Calculated properties

Calculations on CoAu2Zn5 (I4/mmm) with DFT-r2SCAN yield a stiffness matrix element C11 of 203 GPa, a stiffness matrix element C12 of 54.3 GPa, a stiffness matrix element C13 of 116 GPa, a stiffness matrix element C33 of 139 GPa, a stiffness matrix element C44 of 70.2 GPa and a stiffness matrix element C66 of 14.3 GPa.

With DFT-r2SCAN, we obtain for HfZrS (P3m1) a stiffness matrix element C11 of 206 GPa, a stiffness matrix element C12 of 87.2 GPa, a stiffness matrix element C13 of 101 GPa, a stiffness matrix element C33 of 210 GPa, a stiffness matrix element C44 of 89.5 GPa and a stiffness matrix element C14 of -39.3 GPa.

Calculations on MgSc4Y5 (P2/m) with DFT-r2SCAN yield a stiffness matrix element C11 of 68.2 GPa, a stiffness matrix element C12 of 32.8 GPa, a stiffness matrix element C13 of 34.6 GPa, a stiffness matrix element C22 of 79.9 GPa, a stiffness matrix element C23 of 30.9 GPa and a stiffness matrix element C33 of 67.6 GPa.

With DFT-r2SCAN, we obtain for Zn4Ag3Ti (P4/mmm) a stiffness matrix element C11 of 168 GPa, a stiffness matrix element C12 of 66.5 GPa, a stiffness matrix element C13 of 96.2 GPa, a stiffness matrix element C33 of 129 GPa, a stiffness matrix element C44 of 67.1 GPa and a stiffness matrix element C66 of 28.0 GPa.

Calculations on CsSbSe2 (P2_1/c) with r2SCAN+rVV10 yield a stiffness matrix element C44 of 12.4 GPa, a stiffness matrix element C55 of 7.9 GPa, a stiffness matrix element C66 of 9.7 GPa, a stiffness matrix element C15 of -5.0 GPa, a stiffness matrix element C25 of -0.7 GPa and a stiffness matrix element C35 of 4.5 GPa.

Calculations on In4Au4La3 (Immm) with DFT-r2SCAN yield a stiffness matrix element C44 of 34.2 GPa, a stiffness matrix element C55 of 18.7 GPa and a stiffness matrix element C66 of 41.8 GPa.

Calculations on In2CuPt9 (P4/mmm) with DFT-r2SCAN yield a stiffness matrix element C11 of 278 GPa, a stiffness matrix element C12 of 204 GPa, a stiffness matrix element C13 of 198 GPa, a stiffness matrix element C33 of 282 GPa, a stiffness matrix element C44 of 79.4 GPa and a stiffness matrix element C66 of 81.7 GPa.

Calculations on WP5O15 (P2_1/m) with r2SCAN+U+rVV10 yield a stiffness matrix element C44 of 17.0 GPa, a stiffness matrix element C55 of 17.8 GPa, a stiffness matrix element C66 of 26.1 GPa, a stiffness matrix element C15 of -9.1 GPa, a stiffness matrix element C25 of -2.2 GPa and a stiffness matrix element C35 of 11.1 GPa.

With DFT-r2SCAN, we obtain for Ti5FeZn4 (P4/mmm) a stiffness matrix element C11 of 180 GPa, a stiffness matrix element C12 of 81.9 GPa, a stiffness matrix element C13 of 110 GPa, a stiffness matrix element C33 of 129 GPa, a stiffness matrix element C44 of 98.9 GPa and a stiffness matrix element C66 of 83.6 GPa.

With DFT-r2SCAN, we obtain for CoNb (Cmcm) a stiffness matrix element C11 of 285 GPa, a stiffness matrix element C12 of 101 GPa, a stiffness matrix element C13 of 156 GPa, a stiffness matrix element C22 of 348 GPa, a stiffness matrix element C23 of 141 GPa and a stiffness matrix element C33 of 293 GPa.

With DFT-r2SCAN, we obtain for CaBaSi2 (Pmc2_1) a stiffness matrix element C11 of 98.5 GPa, a stiffness matrix element C12 of 20.1 GPa, a stiffness matrix element C13 of 23.6 GPa, a stiffness matrix element C22 of 49.7 GPa, a stiffness matrix element C23 of 26.6 GPa and a stiffness matrix element C33 of 85.7 GPa.

Calculations on Cd3HgSe4 (Pmn2_1) with r2SCAN+rVV10 yield a stiffness matrix element C11 of 72.3 GPa, a stiffness matrix element C12 of 47.3 GPa, a stiffness matrix element C13 of 39.9 GPa, a stiffness matrix element C22 of 72.4 GPa, a stiffness matrix element C23 of 40.0 GPa and a stiffness matrix element C33 of 83.5 GPa.